## NbVC$_{2}$ (Pmmn), 4 + 4 superlattice
HSE06 results
enthalpy of formation: -0.56 eV per atom

## GdHI$_{2}$ (P6$_{3}$/mmc)
r2SCAN+rVV10 results
enthalpy of formation: -1.39 eV per atom

## La$_{5}$Ag$_{2}$Au$_{5}$ (C2/m)
r2SCAN results
enthalpy of formation: -0.70 eV per atom

## RbBa$_{2}$TlI$_{6}$ (R3)
optB86b-vdW results
remark: doubtful: it includes the strain energy of another functional's geometry
enthalpy of formation: -1.78 eV per atom